DFT results

Within PBE, Ba2LaSbO6 [R-3] is found to have a calculated smallest direct gap of 4.015 eV. Within PET-OMAD-S (machine-learned potential), B4 magnesium sulphide is found to have a shear modulus (Hill average) of 15.41 GPa, a Young's modulus (Hill average) of 42.32 GPa, an elastic constant C11 of 78.72 GPa, an elastic constant C12 of 48.28 GPa, an elastic constant C13 of 44.77 GPa and an elastic constant C33 of 69.58 GPa. Ga3NAs2 [I-4m2] was studied in PBE, where its volume equals 19.2 Å³/atom. 2H-AlAuO2 [P63/mmc] was studied in PBEsol, where its lowest optical phonon at the zone centre (negative if imaginary) equals 57.65 cm⁻¹, its mean lattice thermal conductivity at 300 K equals 37.15 W/(m K), its lattice thermal conductivity across the c axis at 300 K equals 39.47 W/(m K), its lattice thermal conductivity along the c axis at 300 K equals 32.51 W/(m K) and its mean lattice thermal conductivity at 300 K with a single isotope of each element equals 37.19 W/(m K).